Calculated properties

Stillinger-Weber (force field) run on HgZn4SeTe4 (R3m) finished: B0 = 54 GPa